Ta3Nb2Fe (Cmmm), (100) surface, 9.0 Å film by PBEsol+DMFT => electronic heat capacity coefficient γ 22.818 mJ/(mol K²)
Zr3FeAl3Si2 (P-62m), (10-10) surface, 11.4 Å film by PBEsol+DMFT => electronic heat capacity coefficient γ 7.722 mJ/(mol K²)
VPd2Pt (#123), (100) plane strained biaxially by -2.4%, remaining dimensions unchanged by PBEsol+DMFT => electronic heat capacity coefficient γ 44.36 mJ/(mol K²)
SrCu3S2O2 (#38) by PBEsol+DMFT => electronic heat capacity coefficient γ 3.728 mJ/(mol K²)
WPd2 (#71), biaxial ε∥ = +1%, (001) plane by PBEsol+DMFT => electronic heat capacity coefficient γ 4.053 mJ/(mol K²)
CoGa2 (I4/mmm), (100) surface, 4.0 Å film by PBEsol+DMFT => electronic heat capacity coefficient γ 7.095 mJ/(mol K²)
A15 Mo3Sn (Pm-3n), -3% biaxial strain in the (001) plane by PBEsol+DMFT => electronic heat capacity coefficient γ 6.312 mJ/(mol K²)
Ba2Mn2Rh2As3P (#5), under an applied pressure of 4.5 GPa by PBEsol+DMFT => electronic heat capacity coefficient γ 22.38 mJ/(mol K²)
Ti2W10Al3Cu (#42) by PBEsol+DMFT => electronic heat capacity coefficient γ 32.86 mJ/(mol K²)
IrCo2Al, (110) film, about 7 Å thick by PBEsol+DMFT => electronic heat capacity coefficient γ 21.260 mJ/(mol K²)
VCo4Al3 (#123) by PBEsol+DMFT => electronic heat capacity coefficient γ 33.296 mJ/(mol K²)
Ta5NbCN2 (#156) by PBEsol+DMFT => electronic heat capacity coefficient γ 9.549 mJ/(mol K²)
TaMoN (P4/nmm) by PBEsol+DMFT => electronic heat capacity coefficient γ 1.839 mJ/(mol K²)
D019 WCo3, biaxial ε∥ = -1%, (0001) plane by PBEsol+DMFT => electronic heat capacity coefficient γ 18.336 mJ/(mol K²)
Ta4Co5, (100)-cut slab, approximately 12 Å thick, {110} in cubic notation by PBEsol+DMFT => electronic heat capacity coefficient γ 29.412 mJ/(mol K²)
Ti2VS2Se4 (#156) by PBEsol+DMFT => electronic heat capacity coefficient γ 17.559 mJ/(mol K²)